Calculated properties

Calculations on a Ru-for-Nb substitution in fergusonite LaNbO4 (C2/c) (1 in 4) with LDA yield a total magnetic moment per cell of 1 μ_B and a maximum spin magnetic moment on a single atom of 0.592 μ_B. With r²SCAN+rVV10, we obtain for tetragonal Ag2HgGeTe4 (I-4) a lattice vibrational free energy at 50 K of 16 meV/atom, a lattice vibrational free energy at 100 K of 7 meV/atom, a lattice vibrational free energy at 200 K of -26 meV/atom, a lattice vibrational free energy at 298 K of -71 meV/atom, a lattice vibrational free energy at 600 K of -254 meV/atom and a lattice vibrational free energy at 1000 K of -555 meV/atom. Calculations on orthorhombic Ba2Ta2O7 (Cmcm) with HSE06 yield a high-frequency dielectric constant of 4.08, a refr. index of 2.02, a birefringence magnitude of 0.111, a sub-bandgap reflectance of 0.114 and a clamped-ion polarisability of 19.7 Å³ per formula unit. With PBEsol, we obtain for rhombohedral LiScBi2O6 (R3) a calculated density of 7.013 g/cm^3, a mean nearest-neighbour distance of 2.096 Å, a length of lattice vector a of 5.518 Å, a unit cell dimension c of 15.24 Å and a Li-site bond length averaged over the 6 nearest neighbours of 2.349 Å. With r²SCAN+rVV10, we obtain for a cubic GaSb(110)/orthorhombic SrGd2O4(001) stack an ideal work of separation of 0.71 J/m^2, a shortest interfacial contact distance of 1.91 Å and an interface dipole of 1.26 eV. Calculations on tetragonal Sr2PtIn3Ga4 (P-4m2) with PBEsol (remark: doubtful) yield a density of states within about 0.2 eV of the Fermi energy of 0.340 states/eV per atom. Calculations on an O-for-As substitution in cubic ordered GaAs0.25P0.75 (P-43m) with r²SCAN with HSE06 band edges (remark: further charges may be stable) yield a charge-state transition level (+1/−1) referenced to the VBM of 1.29 eV and a charge-state transition level (+1/−1) under the CBM of 0.65 eV. With r²SCAN+rVV10, we obtain for Na2LiAcBr6 (R3) a m_e* (∥ ab) of 0.46 m_e and a m_e* along c of 0.56 m_e. With MS0, we obtain for rhombohedral In2GaB2N5 (R3m) a calculated min. direct gap of 0.688 eV. Calculations on LaRuSbO6 (P312) with r²SCAN yield a volume per atom of 14 Å^3/atom. Calculations on GaBNAs (Amm2) with PET-OMat-S+D3(BJ) (machine-learned potential) (remark: without LO-TO splitting) yield a maximum zone-center phonon frequency (no LO-TO splitting) of 1347 cm-1. Calculations on monoclinic CsTl2PuBr6 (P21/c) with r²SCAN+U yield a saturation magnetization of 0.14 T. Calculations on Fm-3m GeTe(111) on P63/mmc WS2(0001) with r²SCAN+rVV10 yield an ideal work of separation of 0.30 J/m^2, a shortest interfacial contact distance of 3.00 Å and an interface dipole of 0.00 eV. Calculations on wurtzite GaN (P63mc) (carriers: electrons) with a thermal average over PBEsol's bands (fitted to HSE06's) yield an electron conductivity effective mass (HSE06) of 0.211 m_e. With r²SCAN+rVV10 shifted to the HSE06 gap, we obtain for rhombohedral NaLiSn2Br6 (R3) a photon energy at which the direct absorption coefficient reaches 1 μm⁻¹ of 3.47 eV, a calculated absorption onset relative to the band gap of 0.10 eV, a photon energy at which the direct absorption coefficient reaches 10 μm⁻¹ of 3.72 eV, a direct contribution to the absorption coefficient at 589 nm of 0.00 per μm and an ideal solar cell efficiency η (thickness L = 0.5 μm, direct absorption) of 1.3 %. Calculations on trigonal Mg2Zn2S3Te (P3m1) with SCAN+rVV10 yield a ΔE_f of -1.1 eV per atom. With r²SCAN+rVV10, we obtain for beta-FeB (Pnma) an isotropic shear modulus of 167 GPa, an E (polycrystalline average) of 408 GPa, an effective isotropic Poisson ratio of 0.219, an elastic stiffness constant C11 of 364 GPa, an elastic stiffness constant C12 of 180 GPa and an elastic stiffness constant C13 of 127 GPa. As measured, it has a Young's modulus of 600 GPa (orthorhombic) and a Poisson's ratio of 0.15. With r²SCAN+D3(BJ)-ATM, we obtain for rhombohedral GeBiTe3 (R-3) an effective mass of electrons of 0.12 m_e. Calculations on the (110) face of alpha-P3N5 (C2/c) (terminated by a half-occupied layer of P2N4, with P beneath, from the bulk band edges) with r²SCAN yield a surface electron affinity of 2.2 eV. With r²SCAN+rVV10, we obtain for orthorhombic C12H14CuN4O4 (Fdd2) a first-order pressure coefficient of the electronic gap of 3.2 meV/GPa, a calculated band-gap deformation potential dE_g/d ln V of -0.04 eV, a calculated a_V (lowest direct gap) of -0.11 eV and a bulk modulus B of 11.5 GPa. Calculations on monoclinic ScBi3As4O16 (P2) with HSE06 yield an effective mass of electrons of 1.12 m_e. With r²SCAN+U, we obtain for orthorhombic KCrF4 (Cmcm) a m_h* along b of 45 m_e. Calculations on Cs2Li4BiSb (Pmm2) with MACE-MPA-0 (machine-learned potential) yield a volume per atom of 34 Å^3/atom. Calculations on Mg8ZnV6O24 (I-4) with HSE06 yield a calculated E_gap of 4.8 eV. With DD-RSH-CAM, we obtain for H in an interstitial position in rhombohedral ordered Hg0.5Cd0.5O (R-3m) a charge-state transition level (+1/0) referenced to the VBM of 2.79 eV and a charge-state transition level (+1/0) under the CBM of 0.07 eV. With r²SCAN, we obtain for Sr2Rh3CuSb4 (P-4m2) a ⟨V_Bader⟩(Sr) of 18.9 Å^3, a ⟨V_Bader⟩(Rh) of 22.4 Å^3, a ⟨V_Bader⟩(Cu) of 16.4 Å^3 and a ⟨V_Bader⟩(Sb) of 25.2 Å^3. Calculations on RbTiVBr6 (C2/c) with r²SCAN+U+rVV10 yield a Ti magnetic moment of 0.92 μ_B and a V magnetic moment of 2.57 μ_B. Calculations on tetragonal CdPa4O10 (I4/m) with r²SCAN yield an average Bader charge of Cd of 1.41 e, an average Bader charge of Pa of 2.85 e and an average Bader charge of O of -1.28 e. Calculations on tetragonal Rb2OsO2Br4 (I4/mmm) with r²SCAN+rVV10 yield a ΔE_f of -1.3 eV per atom. Calculations on Ni2W(CN)8 (I4/mcm) with r²SCAN yield a volume per atom of 20 Å^3/atom. Calculations on monoclinic Co2(PO4)Cl (C2/c) with r²SCAN+U yield an energy above the hull (EAH) of 0.0 meV/atom and a calculated density of 3.94 g/cm^3. In the lab, Co2(PO4)Cl (C2/c) shows a density of 3.92 g/cm³ (single crystal). Calculations on monoclinic Ba3In4Sn2 (C2/m) with r²SCAN (remark: metallic, and in good metals electrons carry most of the heat) yield a bulk modulus divided by modulus of rigidity of 1.44, a longitudinal speed of sound of 3.32 km/s, a shear wave velocity of 2.00 km/s, an average acoustic velocity of 2.21 km/s, a Debye temperature T_D of 200 K and a κ_L,min of 0.38 W/m-K.